## K2NiF4-type Ca2GeO4, native germanium interstitial
DFT-HSE06 results
transition level ε(+4/+2) measured from the VBM: 2.50 eV
transition level ε(+4/+2) measured down from the CBM: 2.59 eV
transition level ε(+2/0) measured from the VBM: 3.28 eV
transition level ε(+2/0) measured down from the CBM: 1.80 eV
transition level ε(0/-1) measured from the VBM: 3.68 eV
transition level ε(0/-1) measured down from the CBM: 1.41 eV

## YCoIr (Imma)
DFT-r2SCAN results
absorption cross section per unit volume of a small sphere in water from 400 to 700 nm: 13 μm²/μm³
absorption cross section per unit volume of a small sphere in water from 700 to 1350 nm: 4.1 μm²/μm³